First-principles data

Task: estimate the MACE-MPA-0 (machine-learned potential) result for Mg3Cu3S4Te2 [P3m1, No. 156].
Answer: minimum optical phonon frequency ω_min at the Γ point (imaginary modes negative) 17.01 cm⁻¹

Q: What does SevenNet-0+D3(BJ) (machine-learned potential) give for C8H16N2O8S2 [P-1, No. 2] (at 4 gigapascals) (remark: doubtful: it relaxed to a cell whose proportions differ from the given one's by over 8%)?
A: The minimum optical phonon frequency ω_min at the Γ point (imaginary modes negative) is 46.85 cm⁻¹.

Q: What does HSE06+D3 give for Ba2GdInTe5 [Cmc21, No. 36]?
A: The net magnetization is 0.78 μ_B/atom.

Q: What does rigid-ion Morse (force field) give for Ba2Ca4TiO8 [I4/mmm, No. 139]?
A: The elastic stiffness constant C44 is 24.43 GPa, the Voigt-Reuss-Hill Poisson ratio ν_VRH is 0.285, the longitudinal sound speed in the polycrystalline material is 5.648 km s⁻¹, the polycrystalline shear wave velocity is 3.099 km s⁻¹ and the Debye temperature derived from elastic moduli is 404.2 K.

Task: estimate the r2SCAN with spin–orbit coupling result for holes in La2MgPdO6 [P21/c, No. 14].
Answer: S at carrier concentration 1e+18 cm⁻³ and T = 900 K 822 μV K⁻¹, S at carrier concentration 1e+19 cm⁻³ and T = 900 K 623 μV K⁻¹, S at carrier concentration 1e+20 cm⁻³ and T = 900 K 425 μV K⁻¹ and S at carrier concentration 1e+21 cm⁻³ and T = 900 K 229 μV K⁻¹

Q: What does r2SCAN+U give for NiFeCrO4 spinel [P4122, No. 91]?
A: The E_form is -1.85 eV per atom.

Task: estimate the r²SCAN result for Mg5La4Y [P4/mmm].
Answer: calculated band gap 0.00 eV

Task: estimate the r²SCAN result for Ti4MoGa3 [I4/mmm, No. 139].
Answer: EFG tensor eigenvalue V_zz for Ti -3.36 ×10²¹ V/m², quadrupole asymmetry parameter for titanium 0.56, absolute value of eQV_zz/h at the titanium nucleus 20.1 MHz, highest nuclear quadrupole resonance frequency of titanium 4.16 MHz, EFG tensor eigenvalue V_zz for Mo 1.22 ×10²¹ V/m² and quadrupole asymmetry parameter for molybdenum 0.00

Q: What does r²SCAN give for Ba2IrCu [R3m, No. 160]?
A: The ħω_ph at 50% of cumulative ρ(77 K) is 8.2 meV.

Q: What does r²SCAN give for Ti4SiSb2 [I4/mcm, No. 140]?
A: The density is 5.91 g/cc, the formation energy ΔE_cp relative to the most competing phases is -1 meV/atom, the cohesive energy per atom is 4.76 eV per atom and the Fermi-level density of states is 0.82 per eV per atom.

Task: estimate the HSE06 result for Au6AgIn2(100) surface [P42/mnm, No. 136] (slab thickness = 13.3 Å).
Answer: density of states within about 0.2 eV of the Fermi energy 0.295 states/eV per atom

Task: estimate the r2SCAN+rVV10 result for AgHg2GaSe4 [I-42m, No. 121].
Answer: net magnetization 0.00 μ_B/atom